Computed values

* MnCu₂Te₃ in Imm2, no. 44: r²SCAN unit cell volume 320.0 Å³, number of formula units Z 2
* In₂Pd₂AgNi in P3m1, no. 156: PET-OMat-S (machine-learned potential) cell volume V (6 atoms) 100.3 Å³, volume per atom 16.72 Å³
* Cd₂Si in Fm3̄m, no. 225: HSE unit cell volume 266.9 Å³, number of formula units Z 4
* Al₂Ru in P4/mmm, no. 123: r²SCAN volume of the conventional unit cell 49.99 Å³, number of formula units Z 1
* MgBaGe in P4/nmm, no. 129: GGA-PBE unit cell volume 175.0 Å³, number of atoms in the cell 6
* PtNiSi₄ in P2₁2₁2, no. 18: GGA-PBEsol unit cell volume (Z = 2) 175.4 Å³
* NiCo₂Hf₂ in Immm, no. 71: r²SCAN unit cell volume 147.0 Å³, number of atoms in the cell 10
* AuBa₂As in Fm3̄m, no. 225: GGA-PBEsol volume of the conventional unit cell (16 atoms) 481.7 Å³
* K2CdF6 in Fm-3m: LDA unit-cell volume 498.0 Å³, number of formula units Z 4, volume per atom 13.83 Å³
* Sc2NiAg in P4/mmm: r²SCAN unit-cell volume (Z = 1) 70.92 Å³
* NiCu3 in Pm-3m: GGA-PBEsol volume of the unit cell (Z = 1) 44.13 Å³
* ZnMgK₂As₂ in P4̄m2, no. 115: MS2 cell volume V 151.7 Å³, number of formula units Z 1, volume per atom 25.28 Å³
* Ba7Ca2Si12O15(CN2)6N8 in P1: PBE0 unit cell volume (Z = 1) 929.4 Å³, volume per atom 14.99 Å³
* Ni₃Pt₃TiHf in Fmmm, no. 69: r²SCAN cell volume (64 atoms) 888.0 Å³
* FeSi2 in P4/mmm: GGA-PBEsol cell volume V (Z = 1) 36.58 Å³
* Cu₂RuCa in R3m, no. 160: GGA-PBEsol volume of the conventional unit cell (hexagonal axes) 221.4 Å³, number of atoms in the cell 12